Computed values

TaCu<sub>3</sub>TeSe<sub>2</sub>S in Cm by r²SCAN + SOC => undoped Seebeck coefficient along the best-conducting direction at 900 K 256 uV/K, undoped Seebeck coefficient along the second-best conducting direction at 900 K 162 uV/K, Seebeck coefficient S of the undoped material at 900 K along the principal axis of lowest conductivity 255 uV/K
MnP4 in Cc by r²SCAN + SOC (remark: The undoped crystal's own electrons and holes change the coefficient by 10 μV/K or more up to 10¹⁸ per cm³ at 600 K and up to 10¹⁹ at 900 K, and the second set's often at heavier doping and lower temperature too. Those values hang on the gap, and on giving electrons and holes the same relaxation time. r2SCAN usually makes a gap too narrow. HSE06 gives these bands a gap of 1.70 eV) => Seebeck coefficient α at 600 K without doping 209 uV/K, Seebeck coefficient α at 900 K without doping 159 uV/K
CuSi<sub>2</sub>P<sub>3</sub> in Cc by r²SCAN + SOC (remark: The undoped crystal's own electrons and holes change the coefficient by 10 μV/K or more up to 10¹⁸ per cm³ at 600 K and up to 10¹⁹ at 900 K, and the second set's often at heavier doping and lower temperature too. Those values, of which some even have their sign reversed, hang on the gap, and on giving electrons and holes the same relaxation time. r2SCAN usually makes a gap too narrow. HSE06 gives these bands a gap of 0.98 eV) => Seebeck coefficient α at 300 K without doping -156 uV/K, Seebeck coefficient α at 600 K without doping -103 uV/K, Seebeck coefficient α at 900 K without doping -92 uV/K
ordered Mg<sub>0.25</sub>Hg<sub>0.5</sub>Cd<sub>0.25</sub>S in I-42m by r²SCAN + SOC (remark: The undoped crystal's own electrons and holes change the coefficient by 10 μV/K or more up to 10¹⁸ per cm³ at 900 K, and the second set's often at heavier doping and lower temperature too. Those values hang on the gap, and on giving electrons and holes the same relaxation time. r2SCAN usually makes a gap too narrow. HSE06 gives these bands a gap of 1.74 eV) => Seebeck coefficient α at 600 K without doping -687 uV/K, Seebeck coefficient α at 900 K without doping -432 uV/K
GaHg<sub>2</sub>CuSe<sub>4</sub> in I-42m by r²SCAN + SOC (remark: The undoped crystal's own electrons and holes change the coefficient by 10 μV/K or more up to 10¹⁹ per cm³ at 300 K, up to 10²⁰ at 600 K and up to 10²⁰ at 900 K, and the second set's often at heavier doping and lower temperature too. Those values, of which some even have their sign reversed, hang on the gap, and on giving electrons and holes the same relaxation time. r2SCAN can close a real gap) => intrinsic Seebeck coefficient along the a axis at 300 K -76 uV/K, intrinsic Seebeck coefficient along the a axis at 600 K -69 uV/K, intrinsic Seebeck coefficient along the a axis at 900 K -66 uV/K, intrinsic c-axis thermopower at 300 K -65 uV/K, intrinsic c-axis thermopower at 600 K -53 uV/K, intrinsic c-axis thermopower at 900 K -49 uV/K
In<sub>2</sub>AuCuSe<sub>4</sub> in I-42m by r²SCAN + SOC (remark: The undoped crystal's own electrons and holes change the coefficient by 10 μV/K or more up to 10¹⁹ per cm³ at 300 K, up to 10²⁰ at 600 K and up to 10²⁰ at 900 K, and the second set's often at heavier doping and lower temperature too. Those values, of which some even have their sign reversed, hang on the gap, and on giving electrons and holes the same relaxation time. r2SCAN usually makes a gap too narrow. HSE06 gives these bands a gap of 0.22 eV) => intrinsic Seebeck coefficient along the a axis at 300 K -37 uV/K, intrinsic Seebeck coefficient along the a axis at 600 K -23 uV/K, intrinsic Seebeck coefficient along the a axis at 900 K -18 uV/K, intrinsic c-axis thermopower at 300 K -52 uV/K, intrinsic c-axis thermopower at 600 K -41 uV/K, intrinsic c-axis thermopower at 900 K -42 uV/K
ordered Mg<sub>0.25</sub>Cd<sub>0.75</sub>Te in I-42m by HSE06 + SOC => Seebeck coefficient α at 900 K without doping -617 uV/K
Rh<sub>3</sub>YSi<sub>2</sub> in P6/mmm by HSE06 + SOC => Seebeck coefficient α at 300 K without doping -3 uV/K, Seebeck coefficient α at 600 K without doping -4 uV/K, Seebeck coefficient α at 900 K without doping -6 uV/K